Computed values

1. RbKSc2As2O in I4mm: r2SCAN unit cell volume 336.6 Å³, number of formula units Z 2, volume per atom 24.04 Å³